DFT results

Ge in place of Ga at the interface of Pt(001) on GaN(0001), 1.42×10¹⁴ per cm² by HSE06 (remark: a coarse k-mesh; a lone dopant may differ; an idealized interface; the same calculation in r2SCAN failed its lab check on Si and Ge) → ΔΦ<sub>Bn</sub> (doped − undoped) -0.19 eV
C2H10Cl2N2O (P21/c) by r²SCAN+rVV10 shifted to the HSE06 gap → n(0) 1.65, ε<sub>∞</sub> 2.71, refractive index at 589 nm 1.66, long-wavelength birefringence 0.033, birefringence Δn at 589 nm 0.034, Abbe no. 57
cubic PdBiSe (P2<sub>1</sub>3) by r²SCAN+rVV10 → volumetric mass density 9.71 g cm⁻³, ΔE vs. competing phases -32 meV atom⁻¹, E<sub>coh</sub> per atom 3.65 eV per atom, electronic density of states at the Fermi level N(E<sub>F</sub>) 0.39 per eV per atom [experimental value: density = 9.86 g/cm³ (padmaite)]
rhombohedral SnHgSe (R3m) by PBEsol → cell parameter a 3.729 Å, lattice parameter c 25.19 Å, volumetric mass density 6.542 g cm⁻³, average nearest-neighbor distance 2.864 Å